Simulation summary

- C14H16CdN2O6 (P21/c): r2SCAN+rVV10 linear pressure coefficient of E_g -10.8 meV/GPa, calculated V(dE_g/dV) 0.17 eV, calculated derivative of the smallest direct gap with respect to ln V -0.01 eV, K 15.5 GPa
- EuCsSiS4 (No. 19): r2SCAN+rVV10 linear pressure coefficient of E_g -45.3 meV/GPa, calculated V(dE_g/dV) 1.08 eV, calculated derivative of the smallest direct gap with respect to ln V 1.00 eV, normalized volume derivative of the magnetic moment, (V/M)(dM/dV) 0.10, K 23.8 GPa
- In3SbTe6 (P21/m): r2SCAN+rVV10 linear pressure coefficient of E_g -64.9 meV/GPa, calculated V(dE_g/dV) 1.44 eV, calculated derivative of the smallest direct gap with respect to ln V 0.39 eV, K 22.2 GPa
- GdY3(PO4)4 (Cm): r²SCAN linear pressure coefficient of E_g 50.8 meV/GPa, calculated V(dE_g/dV) -7.29 eV, normalized volume derivative of the magnetic moment, (V/M)(dM/dV) 0.01, K 144 GPa
- Ca4CN4 (No. 62): r²SCAN linear pressure coefficient of E_g 17.7 meV/GPa, calculated V(dE_g/dV) -1.23 eV, calculated derivative of the smallest direct gap with respect to ln V -1.11 eV, K 69.4 GPa
- wurtzite BAs (P63mc): r²SCAN linear pressure coefficient of E_g -7.8 meV/GPa, calculated V(dE_g/dV) 1.10 eV, calculated derivative of the smallest direct gap with respect to ln V -5.17 eV, K 141 GPa; vs expt.: BAs (cubic, F-43m): bulk modulus 142 GPa (single crystal)
- Sr4As2Te (No. 227): r2SCAN+rVV10 linear pressure coefficient of E_g 13.0 meV/GPa, calculated V(dE_g/dV) -0.40 eV, calculated derivative of the smallest direct gap with respect to ln V -0.47 eV, K 30.7 GPa
- InLaO3 (No. 74): r²SCAN linear pressure coefficient of E_g 52.2 meV/GPa, calculated V(dE_g/dV) -7.75 eV, calculated derivative of the smallest direct gap with respect to ln V -6.24 eV, K 148 GPa
- parawollastonite (CaSiO3): r²SCAN linear pressure coefficient of E_g 37.2 meV/GPa, calculated V(dE_g/dV) -3.80 eV, calculated derivative of the smallest direct gap with respect to ln V -4.17 eV, K 102 GPa; vs expt.: CaSiO3 (perovskite, Pm-3m): bulk modulus 232 GPa (298 K, isothermal)
- CrAu2FeS4 (No. 164): r²SCAN linear pressure coefficient of E_g -54.9 meV/GPa, calculated V(dE_g/dV) 4.44 eV, calculated derivative of the smallest direct gap with respect to ln V 4.44 eV, normalized volume derivative of the magnetic moment, (V/M)(dM/dV) 0.65, K 80.7 GPa
- CuZnF4 (Cmmm): r²SCAN linear pressure coefficient of E_g -0.7 meV/GPa, calculated V(dE_g/dV) 0.08 eV, calculated derivative of the smallest direct gap with respect to ln V 0.07 eV, normalized volume derivative of the magnetic moment, (V/M)(dM/dV) 0.02, K 123 GPa
- Zr3Sr5F22 (No. 18): r²SCAN linear pressure coefficient of E_g 6.3 meV/GPa, calculated V(dE_g/dV) -0.48 eV, calculated derivative of the smallest direct gap with respect to ln V -0.47 eV, K 77.4 GPa
- VTl2KSe4 (No. 121): r2SCAN+rVV10 linear pressure coefficient of E_g -91.2 meV/GPa, calculated V(dE_g/dV) 2.22 eV, calculated derivative of the smallest direct gap with respect to ln V 2.22 eV, K 24.4 GPa
- AlIn2F5 (No. 15): r2SCAN+rVV10 linear pressure coefficient of E_g -195 meV/GPa, calculated V(dE_g/dV) 4.70 eV, calculated derivative of the smallest direct gap with respect to ln V 3.68 eV, K 24.1 GPa
- PBr7 (No. 62): r2SCAN+rVV10 linear pressure coefficient of E_g -197 meV/GPa, calculated V(dE_g/dV) 2.13 eV, calculated derivative of the smallest direct gap with respect to ln V 2.09 eV, K 10.8 GPa
- V2CoBaO8 (No. 147): r2SCAN+U linear pressure coefficient of E_g -2.2 meV/GPa, calculated V(dE_g/dV) 0.10 eV, calculated derivative of the smallest direct gap with respect to ln V 0.16 eV, normalized volume derivative of the magnetic moment, (V/M)(dM/dV) 0.26, K 45.3 GPa